Mg3SnGe2Si2N8 (space group P1, no. 1); r2SCAN; electron effective mass m* 1.31 m0
WTiC (space group I-4m2, no. 119), at the lattice parameters of WMoC; PBEsol; density of electronic states g(E) within roughly 0.2 eV on either side of the Fermi level 0.527 states/eV per atom
LiZnAlF6 (space group P2); r2SCAN; STH binding energy 1.37 eV
H4BN (space group Amm2); r2SCAN+rVV10; ρ 1.00 g/cc; decomposition energy ΔEd (compound minus competing phases) 61 meV per atom; energy of cohesion 3.82 eV/atom; vs measured: H4BN (orthorhombic): density = 0.96 g/cm³ (298 K)
CsAu3 (space group Pmmm, no. 47); r2SCAN; ρ 8.95 g/cc; energy of cohesion 2.87 eV/atom; electronic density of states at the Fermi level N(EF) 0.217 per eV per atom
niobium diselenide (space group P6_3/mmc, no. 194), two-dimensional crystal, 3-layer; optB88-vdW; cleavage energy 0.44 J m⁻²
KPt2P2 (space group I4/mmm); r2SCAN; ρ 7.48 g/cc; energy of cohesion 4.34 eV/atom; electronic density of states at the Fermi level N(EF) 0.40 per eV per atom
BaHg2Si2Se7 (space group Pc, no. 7); HSE06@PBE; theoretical electronic band gap 1.89 eV